| formula | space group | system | functional | remark | result |
|---|---|---|---|---|---|
| InGaZnO4 | P2/m | Mg on Zn's site next to a vacancy of In, an ordered alloy | HSE06 | the host may rearrange around Mg_Zn–v_In(0); Mg_Zn–v_In can rearrange into a lower defect; the host may rearrange around v_In(0) | binding energy (positive if they attract) (Fermi level at the valence band's top) -0.25 eV; binding energy (positive if they attract) (between neutral defects) -0.25 eV |
| bixbyite In2O3 | Ia-3 | Ti on In's site next to a vacancy of In | HSE06 | the host may rearrange around Ti_In–v_In(+1) | binding energy (positive if they attract) (Ti_In(+1) + v_In(0) → Ti_In–v_In(+1)) 0.57 eV |
| ZnO | - | Ag–Al complex (Ag_Zn–Al_Zn) | HSE06 | - | binding energy (positive if they attract) (Ag_Zn(0) + Al_Zn(+1) → Ag_Zn–Al_Zn(+1)) 0.19 eV; binding energy (positive if they attract) (Ag_Zn(-1) + Al_Zn(+1) → Ag_Zn–Al_Zn(0)) 0.61 eV |
| monoclinic Ga2O3 | - | Al–Be complex (Al_Ga–Be_Ga) | r2SCAN | - | binding energy (positive if they attract) (Al_Ga(0) + Be_Ga(+1) → Al_Ga–Be_Ga(+1)) 0.01 eV; binding energy (positive if they attract) (Al_Ga(0) + Be_Ga(0) → Al_Ga–Be_Ga(0)) -0.01 eV; binding energy (positive if they attract) (Al_Ga(0) + Be_Ga(-1) → Al_Ga–Be_Ga(-1)) -0.02 eV |